Computed values

Calculations on rhombohedral Mn2NF [R-3m] with DFT (PBEsol) (remark: not the ground state) yield a volume of the conventional unit cell (hexagonal axes) of 121.6 Å³ and a number of formula units Z of 3.

Calculations on LaAuAgGe2 [I-4m2] with DFT (PBEsol) yield a volume of the conventional unit cell of 202.3 Å³ and a number of formula units Z of 2.

Calculations on tetragonal Ba3Mn2S6 [I4/mmm] with r²SCAN+rVV10 yield a volume of the conventional unit cell (22 atoms) of 553.3 Å³ and a volume per atom of 25.15 Å³.

Calculations on LiZn3AlO8H8Br4Cl2 [P1] with r²SCAN+rVV10 yield a volume of the conventional unit cell (Z = 1) of 367.5 Å³.